Within PBE0, a Ti_{Zr}-Y_{Zr} pair in monoclinic O2Zr (No. 14) (remark: the host may rearrange around Ti_Zr–Y_Zr(+1)) is found to have a transition level above valence band (+1/0) of 0.70 eV.

The S_{N} defect in C14H10Br2Cu2N4 (No. 15) (site 8f at 0.07 0.27 0.09) was studied in HSE06, where its transition level above valence band (+1/0) equals 0.17 eV, its transition level below conduction band (+1/0) equals 1.54 eV, its transition level above valence band (0/-1) equals 1.65 eV and its transition level below conduction band (0/-1) equals 0.06 eV.

Within r2SCAN+rVV10 with HSE06 band edges, S vacancy in Cd4SeS3 (R3m) (site 3a at 0 0 0.56) (remark: further charges may be stable) is found to have a transition level above valence band (+2/0) of 0.84 eV and a transition level below conduction band (+2/0) of 0.87 eV.

The Al_{Mg} defect in spinel MgSc2Se4 was studied in HSE06, where its transition level above valence band (+1/0) equals 2.00 eV and its transition level below conduction band (+1/0) equals 0.03 eV.

The Cu_{i} defect in sulvanite (Cu3S4V) was studied in DD-RSH-CAM, where its transition level above valence band (+1/0) equals 0.86 eV and its transition level below conduction band (+1/0) equals 1.80 eV.

Within HSE06, the B_{N} defect in BCa3N3 (No. 123) (site 2g at 0 0 0.33) (remark: further charges may be stable) is found to have a transition level above valence band (-1/-2) of 0.68 eV and a transition level below conduction band (-1/-2) of 0.64 eV.

The As_{O} defect in tetragonal BaO3Ti (site 1b at 0.5 0.5 0.04) was studied in r2SCAN with HSE06 band edges (remark: further charges may be stable; By its imaginary polar vibration the perfect crystal would distort at 0 K, and these numbers are for the undistorted form), where its transition level above valence band (+3/+1) equals 2.32 eV, its transition level below conduction band (+3/+1) equals 0.99 eV, its transition level above valence band (+1/0) equals 2.32 eV, its transition level below conduction band (+1/0) equals 0.99 eV, its transition level above valence band (0/-1) equals 2.35 eV and its transition level below conduction band (0/-1) equals 0.96 eV.

Within HSE06, Al on Hf's site in BaHfSi3O9 (P-6c2) (remark: further charges may be stable) is found to have a transition level above valence band (0/-1) of 0.91 eV and a transition level below conduction band (0/-1) of 5.56 eV.

Within PBE0, a Ti_{Hf}-V_{Hf} pair in ferroelectric orthorhombic HfO2 (remark: Ti_Hf–v_Hf(-4) may not be converged; Ti_Hf–v_Hf can rearrange into a lower defect) is found to have a transition level above valence band (-2/-4) of 2.36 eV.

Within HSE06, the V_{Mg} defect in HgMg2Se3 (No. 9) (site 4a at 0.0 0.25 0.5) is found to have a transition level above valence band (+3/+2) of 0.00 eV, a transition level below conduction band (+3/+2) of 2.20 eV, a transition level above valence band (+2/0) of 0.90 eV, a transition level below conduction band (+2/0) of 1.30 eV, a transition level above valence band (0/-2) of 1.02 eV and a transition level below conduction band (0/-2) of 1.18 eV.

An In_{Ga}-Ti_{Ga} pair in β-Ga2O3 (No. 12) was studied in r²SCAN, where its transition level above valence band (+1/0) equals 3.01 eV.

Within HSE06, the V_{Sc} defect in Au3O6Sc (No. 2) (remark: further charges may be stable) is found to have a transition level above valence band (+1/0) of 0.61 eV, a transition level below conduction band (+1/0) of 1.93 eV, a transition level above valence band (0/-1) of 0.67 eV, a transition level below conduction band (0/-1) of 1.86 eV, a transition level above valence band (-1/-2) of 1.25 eV and a transition level below conduction band (-1/-2) of 1.29 eV.

The V_{N} defect in Ca4N4Si (No. 14) (site 4e at 0.4 0.53 0.6) was studied in r2SCAN with HSE06 band edges (remark: further charges may be stable), where its transition level above valence band (+3/+2) equals 0.35 eV, its transition level below conduction band (+3/+2) equals 2.11 eV, its transition level above valence band (+2/+1) equals 1.18 eV and its transition level below conduction band (+2/+1) equals 1.28 eV.

The F_{O} defect in palmierite-type Ba3O8V2 (site 6c at 0 0 0.33) was studied in HSE06, where its transition level above valence band (+1/0) equals 3.59 eV and its transition level below conduction band (+1/0) equals 1.80 eV.

Li on Ca's site in CaSc2O4 (Cmcm) was studied in r2SCAN with HSE06 band edges, where its transition level above valence band (0/-1) equals 0.90 eV and its transition level below conduction band (0/-1) equals 3.59 eV.

Si on Ga's site in Ag2GaAlS4 (I-4) was studied in HSE06, where its transition level above valence band (+1/0) equals 2.66 eV and its transition level below conduction band (+1/0) equals 0.04 eV.

Interstitial C in amorphous La2Si2O7 (mean over sites) was studied in HSE06 (remark: this method failed its lab check; a learned potential made the glass), where its transition level above valence band (+2/-2) equals 3.61 eV and its transition level below conduction band (+2/-2) equals 2.22 eV.

Within HSE06, C vacancy in C6H3Cl2OTl (P21/c) (site 4e at 0.46 0.19 0.6) (remark: further charges may be stable) is found to have a transition level above valence band (+1/0) of 0.39 eV and a transition level below conduction band (+1/0) of 3.40 eV.

The Ta_{i} defect in AlO4Ta (No. 60) was studied in DD-RSH-CAM (remark: further charges may be stable), where its transition level above valence band (0/-1) equals 4.88 eV and its transition level below conduction band (0/-1) equals 1.29 eV.

Ag vacancy in Ag2CdGeTe3Se (Cm) was studied in r2SCAN+rVV10 with HSE06 band edges, where its transition level above valence band (0/-1) equals 0.04 eV and its transition level below conduction band (0/-1) equals 0.60 eV.

The Sb_{i} defect in ordered AlSb0.5As0.5 (No. 115) was studied in r2SCAN+rVV10 with HSE06 band edges, where its transition level above valence band (+3/+2) equals 0.23 eV, its transition level below conduction band (+3/+2) equals 1.10 eV, its transition level above valence band (+1/0) equals 0.53 eV and its transition level below conduction band (+1/0) equals 0.80 eV.

The Co_{Ca} defect in AsCa4OP (No. 107) (site 4b at 0 0.5 0.17) was studied in r2SCAN with HSE06 band edges (remark: further charges may be stable), where its transition level above valence band (0/-1) equals 0.98 eV and its transition level below conduction band (0/-1) equals 1.05 eV.

Within r2SCAN+rVV10 with HSE06 band edges, the V_{Pt} defect in P2PtS6 (No. 5) (remark: further charges may be stable) is found to have a transition level above valence band (0/-2) of 1.47 eV, a transition level below conduction band (0/-2) of 0.44 eV, a transition level above valence band (-2/-3) of 1.72 eV and a transition level below conduction band (-2/-3) of 0.19 eV.

Within HSE06, the Hf_{i} defect in Hf2N2O (No. 1) (remark: further charges may be stable) is found to have a transition level above valence band (+4/+3) of 1.73 eV, a transition level below conduction band (+4/+3) of 1.43 eV, a transition level above valence band (+3/+2) of 1.98 eV, a transition level below conduction band (+3/+2) of 1.17 eV, a transition level above valence band (+2/+1) of 2.66 eV and a transition level below conduction band (+2/+1) of 0.50 eV.

The V_{Ca} defect in Ca4Nb2O9 (No. 14) (site 4e at 0.41 0.05 0.16) was studied in r2SCAN with HSE06 band edges (remark: By its imaginary polar vibration the perfect crystal would distort at 0 K, and these numbers are for the undistorted form), where its transition level above valence band (-1/-2) equals 1.47 eV and its transition level below conduction band (-1/-2) equals 3.13 eV.

Within HSE06, the V_{K} defect in AuKS5 (No. 72) (site 4d at 0.5 0 0) is found to have a transition level above valence band (0/-1) of 0.39 eV and a transition level below conduction band (0/-1) of 2.23 eV.

Within r²SCAN, F on O's site next to F on O's site in wurtzite BeO (P63mc) (remark: F_O–F_O(-3) may not be converged) is found to have a transition level above valence band (-2/-3) of 7.67 eV.

Within DD-RSH-CAM, the Pb_{Bi} defect in Bi2O7Si2 (No. 12) is found to have a transition level above valence band (+1/-1) of 1.50 eV and a transition level below conduction band (+1/-1) of 3.01 eV.

Within HSE06, a N_{O}-N_{O} pair in tetragonal rutile O2Sn is found to have a transition level above valence band (+3/+2) of 1.60 eV, a transition level below conduction band (+3/+2) of 1.24 eV, a transition level above valence band (+2/0) of 1.96 eV, a transition level below conduction band (+2/0) of 0.88 eV, a transition level above valence band (0/-1) of 2.40 eV and a transition level below conduction band (0/-1) of 0.44 eV.

The Y_{i} defect in CaS4Y2 (No. 62) was studied in HSE06 (remark: further charges may be stable), where its transition level above valence band (+2/+1) equals 2.22 eV and its transition level below conduction band (+2/+1) equals 0.25 eV.

Within HSE06, a N_{O}-V_{Sc} pair in cubic O3Sc2 (No. 206) is found to have a transition level above valence band (+4/+2) of 1.11 eV, a transition level below conduction band (+4/+2) of 4.59 eV, a transition level above valence band (+2/+1) of 2.31 eV, a transition level below conduction band (+2/+1) of 3.39 eV, a transition level above valence band (+1/0) of 2.46 eV and a transition level below conduction band (+1/0) of 3.23 eV.

The N_{S} defect in S2Sn (No. 227) was studied in HSE06, where its transition level above valence band (+3/+2) equals 0.77 eV, its transition level below conduction band (+3/+2) equals 1.31 eV, its transition level above valence band (0/-1) equals 1.34 eV and its transition level below conduction band (0/-1) equals 0.74 eV.